DFT results

[r²SCAN] La2Pd9Al in Cmmm: interband ε2 (0.5 eV) = 44, interband ε2 (0.75 eV) = 34, interband ε2 (1 eV) = 37, interband ε2 (1.25 eV) = 36, interband ε2 (1.5 eV) = 31, interband ε2 (2 eV) = 23
[r²SCAN] Ba2Sr2Pt3 in C2/m, monoclinic: interband ε2 (0.5 eV) = 36, interband ε2 (0.75 eV) = 28, interband ε2 (1 eV) = 20, interband ε2 (1.25 eV) = 13, interband ε2 (1.5 eV) = 11, interband ε2 (2 eV) = 8.4
[r²SCAN] Y3NiGe3 in C2/m: interband ε2 (0.5 eV) = 46, interband ε2 (0.75 eV) = 42, interband ε2 (1 eV) = 31, interband ε2 (1.25 eV) = 15, interband ε2 (1.5 eV) = 14, interband ε2 (2 eV) = 14
[r²SCAN] Sc5ZrPt6 in Immm: interband ε2 (0.5 eV) = 27, interband ε2 (0.75 eV) = 10, interband ε2 (1 eV) = 8.5, interband ε2 (1.25 eV) = 11, interband ε2 (1.5 eV) = 9.4, interband ε2 (2 eV) = 7.3
[r²SCAN] ScTiSi in P-62m, hexagonal: interband ε2 (3 eV) = 12, interband ε2 (5 eV) = 6.7
[r²SCAN+rVV10] CuHTe in P-1, triclinic: interband ε2 (3 eV) = 2.5, interband ε2 (5 eV) = 11
[r²SCAN] TiCoPtAl in F-43m, cubic: interband ε2 (3 eV) = 21, interband ε2 (5 eV) = 9.4
[r²SCAN] MgZn2In in P4/mmm, tetragonal: interband ε2 (3 eV) = 6.1, interband ε2 (5 eV) = 1.4
[r²SCAN+rVV10] Ta2IrTe6 in C2/m, monoclinic: interband ε2 (0.5 eV) = 53, interband ε2 (0.75 eV) = 31, interband ε2 (1 eV) = 20, interband ε2 (1.25 eV) = 14, interband ε2 (1.5 eV) = 11, interband ε2 (2 eV) = 6.9
[r²SCAN] Y2Ni4PtGe3 in P-4m2, tetragonal: interband ε2 (0.5 eV) = 72, interband ε2 (0.75 eV) = 40, interband ε2 (1 eV) = 29, interband ε2 (1.25 eV) = 21, interband ε2 (1.5 eV) = 17, interband ε2 (2 eV) = 16
[r²SCAN] Ti6IrZn in Pm-3, cubic: interband ε2 (0.5 eV) = 78, interband ε2 (0.75 eV) = 60, interband ε2 (1 eV) = 51, interband ε2 (1.25 eV) = 48, interband ε2 (1.5 eV) = 37, interband ε2 (2 eV) = 24
[r²SCAN] IrCu2Ga8 in C2/m, monoclinic: interband ε2 (0.5 eV) = 109, interband ε2 (0.75 eV) = 70, interband ε2 (1 eV) = 49, interband ε2 (1.25 eV) = 35, interband ε2 (1.5 eV) = 31, interband ε2 (2 eV) = 28
[r²SCAN] Y2Cu4GaAl3 in P-4m2, tetragonal: interband ε2 (3 eV) = 10, interband ε2 (5 eV) = 8.4
[r²SCAN] LaRh3Sn2 in P6/mmm, hexagonal: interband ε2 (0.5 eV) = 44, interband ε2 (0.75 eV) = 39, interband ε2 (1 eV) = 31, interband ε2 (1.25 eV) = 23, interband ε2 (1.5 eV) = 20, interband ε2 (2 eV) = 14
[r²SCAN] Sc2Cu2In in P4/mbm: interband ε2 (3 eV) = 9.3, interband ε2 (5 eV) = 8.2
[r²SCAN] Y2PdGa2 in P4/mbm, tetragonal: interband ε2 (3 eV) = 11, interband ε2 (5 eV) = 8.1
[r²SCAN] Hf6PdTe2 in P-62m, hexagonal: interband ε2 (0.5 eV) = 52, interband ε2 (0.75 eV) = 49, interband ε2 (1 eV) = 31, interband ε2 (1.25 eV) = 31, interband ε2 (1.5 eV) = 34, interband ε2 (2 eV) = 19
[r²SCAN] Zr6IrN4 in Cmcm, orthorhombic: interband ε2 (3 eV) = 7.2, interband ε2 (5 eV) = 8.0
[r²SCAN] La3PdPt2 in R-3c, rhombohedral: interband ε2 (3 eV) = 8.0, interband ε2 (5 eV) = 9.7
[r²SCAN] Y2Zn15Ga2 in R-3m: interband ε2 (0.5 eV) = 60, interband ε2 (0.75 eV) = 54, interband ε2 (1 eV) = 51, interband ε2 (1.25 eV) = 42, interband ε2 (1.5 eV) = 34, interband ε2 (2 eV) = 36
[r²SCAN] Ba2CmReO6 in Fm-3m, cubic: interband ε2 (0.5 eV) = 0.40, interband ε2 (0.75 eV) = 0.09, interband ε2 (1 eV) = 0.01, interband ε2 (1.25 eV) = 0.00, interband ε2 (1.5 eV) = 0.00, interband ε2 (2 eV) = 1.3
[r²SCAN] Hf2RhGa2 in P4/mbm: interband ε2 (3 eV) = 15, interband ε2 (5 eV) = 8.1
[r²SCAN] HfZrNi in Fddd: interband ε2 (3 eV) = 12, interband ε2 (5 eV) = 7.1
[r²SCAN] YMg2Pd9 in R-3m, rhombohedral: interband ε2 (3 eV) = 11, interband ε2 (5 eV) = 5.4
[r²SCAN] Sc2Ir3Al in P63/mmc, hexagonal: interband ε2 (3 eV) = 19, interband ε2 (5 eV) = 7.7
[r²SCAN] Ca3Ag8Zn in R3m: interband ε2 (3 eV) = 4.1, interband ε2 (5 eV) = 3.5
[r²SCAN] Au5Si in Cm: interband ε2 (0.5 eV) = 69, interband ε2 (0.75 eV) = 75, interband ε2 (1 eV) = 56, interband ε2 (1.25 eV) = 36, interband ε2 (1.5 eV) = 26, interband ε2 (2 eV) = 21
[r²SCAN] CaLa2PdPt2Sn3 in Amm2, orthorhombic: interband ε2 (0.5 eV) = 25, interband ε2 (0.75 eV) = 29, interband ε2 (1 eV) = 25, interband ε2 (1.25 eV) = 26, interband ε2 (1.5 eV) = 31, interband ε2 (2 eV) = 18
[r²SCAN] ScZr2In in I4/mmm, tetragonal: interband ε2 (0.5 eV) = 59, interband ε2 (0.75 eV) = 37, interband ε2 (1 eV) = 33, interband ε2 (1.25 eV) = 32, interband ε2 (1.5 eV) = 26, interband ε2 (2 eV) = 24
[r²SCAN] SrMg3Ni in Pm-3m, cubic: interband ε2 (0.5 eV) = 57, interband ε2 (0.75 eV) = 15, interband ε2 (1 eV) = 6.0, interband ε2 (1.25 eV) = 8.6, interband ε2 (1.5 eV) = 18, interband ε2 (2 eV) = 25
[r²SCAN] YZr2Cu6 in P6/mmm, hexagonal: interband ε2 (0.5 eV) = 88, interband ε2 (0.75 eV) = 64, interband ε2 (1 eV) = 47, interband ε2 (1.25 eV) = 41, interband ε2 (1.5 eV) = 30, interband ε2 (2 eV) = 14
[r²SCAN] LaAlSn2 in P4/mmm, tetragonal: interband ε2 (0.5 eV) = 116, interband ε2 (0.75 eV) = 81, interband ε2 (1 eV) = 49, interband ε2 (1.25 eV) = 38, interband ε2 (1.5 eV) = 31, interband ε2 (2 eV) = 17